Calculated properties

According to r2SCAN meta-GGA, RhCoSb₂ (space group P3̄m1, No. 164) has an unscreened intraband plasma energy of 4.74 eV, a lowest-energy plasmon of 17.92 eV, a plasmonic quality factor −ε1/ε2 at 633 nm of 0.20, a fraction of incident sunlight absorbed by an opaque specimen of 43 %, a daylight transmittance of a 10 nm film of 35 % and an interband ε2 averaged over 800–2500 nm of 33.